DFT results

| crystal | space group | case | method | remark | formation energy [eV per atom] |
|---|---|---|---|---|---|
| Ir3Zn | P4/mmm | - | r2SCAN meta-GGA | - | -0.08 |
| tetragonal Hf2Zn | I4/mmm | - | SCAN | doubtful: it includes the strain energy of another functional's geometry | -0.22 |
| monoclinic BaPd(NO2)4·H2O | P21/c | - | r2SCAN meta-GGA | - | -0.81 |
| orthorhombic HfTiPd | Pnma | - | vdW-DF-cx | doubtful: it includes the strain energy of another functional's geometry | -0.38 |
| tetragonal La5Fe2Nb2Si2N7 | I4/mmm | - | r2SCAN meta-GGA | - | -1.24 |
| tetragonal ordered Hf0.5Ti0.5Pd2 | P42/mmc | - | DFT (PBEsol) | - | -0.73 |
| monoclinic C2H6Mg | P21/c | - | r²SCAN+D3(BJ) | - | -0.16 |
| rhombohedral Zr3NbC4 | R-3m | - | r2SCAN meta-GGA | - | -0.92 |
| orthorhombic Hf2NbSn | Cmcm | - | optPBE-vdW | doubtful: it includes the strain energy of another functional's geometry | -0.23 |
| Ir0.25Pb0.75O2 | P42/mnm | statistically disordered mixed crystal | r2SCAN meta-GGA | - | -0.94 |
| LaFeRuSi2 | I-4m2 | - | r2SCAN meta-GGA | - | -0.68 |
| tetragonal Ca2NF | I41/amd | - | HSE06 hybrid DFT | doubtful: it includes the strain energy of another functional's geometry | -2.09 |
| wurtzstannite Cu2CdGeS4 | - | - | r²SCAN+rVV10 | - | -0.52 |
| tetragonal ScNbRuIn | P4mm | - | PET-MAD-S 1.6 (machine-learned potential) | - | -0.38 |
| tetragonal CaLaCoO4 | I4mm | - | r²SCAN+U | - | -2.73 |
| paramelaconite (Cu4O3) | - | - | r²SCAN+U | - | -0.71 |